AsInS (space group P21/m) (+2.4% uniaxial deformation along [100], cell otherwise fixed) was studied in DFT-PBEsol (remark: doubtful: differences from other cells or methods may come from unequal k-meshes, smearings or other settings), where its lowest optical phonon at the zone centre (negative if imaginary) equals 27.88 cm⁻¹.
Within rVV10, BClS (space group P21/m) is found to have a lowest optical phonon at the zone centre (negative if imaginary) of 88.21 cm⁻¹.
Ga3InP3Sb (space group R3m) ((0001) in-plane biaxial strain of -0.5%) was studied in DFT-PBEsol, where its lowest optical phonon at the zone centre (negative if imaginary) equals 41.81 cm⁻¹.
RhCuTe4 (space group P2/m) (at 8 GPa) was studied in DFT-r2SCAN, where its lowest optical phonon at the zone centre (negative if imaginary) equals 78.90 cm⁻¹.
AlNbNi2 (space group P4/mmm) was studied in SevenNet-0 (machine-learned potential), where its lowest optical phonon at the zone centre (negative if imaginary) equals 127.9 cm⁻¹.
Within DFT-r2SCAN, tetragonal strontium hafnate ((001) in-plane biaxial strain of +3%) is found to have a lowest optical phonon at the zone centre (negative if imaginary) of -109.1 cm⁻¹, a mean electronic relative permittivity of 4.062, a long-wavelength refractive index (mean over directions) of 2.015 and a birefringence (extraordinary less ordinary index) of 0.027.
SrBi2HfO6 (space group R3) (at 6 GPa) was studied in DFT-r2SCAN, where its lowest optical phonon at the zone centre (negative if imaginary) equals 85.41 cm⁻¹.
Ba2CuO2F (space group R-3m) was studied in SevenNet-l3i5 (machine-learned potential), where its lowest optical phonon at the zone centre (negative if imaginary) equals 40.51 cm⁻¹.